Computed values

According to DFT-r2SCAN, cubic Bi5O12Y3 [I-43m] has an average frequency weighted by the Y partial VDOS of 172 1/cm, an average frequency weighted by the Bi partial VDOS of 119 1/cm and an average frequency weighted by the O partial VDOS of 388 1/cm.
According to optB88-vdW, orthorhombic CuMoPtTa [Pmmm] (using the TaMoIrPt cell parameters) has a DOS near EF (about ±0.2 eV) of 0.882 states/eV per atom and an average electron speed at the Fermi level of 3.903 10⁵ m/s.
At the DFT-HSE06 level, the Zr_i defect in cubic barium zirconate [Pm-3m] (remark: further charges may be stable) shows a transition level ε(+2/0) measured from the VBM of 4.03 eV and a transition level ε(+2/0) measured down from the CBM of 0.66 eV.
According to r²SCAN+U, monoclinic Ni2O6PaTl3 [C2/m] has a CBM effective mass of 0.46 m₀.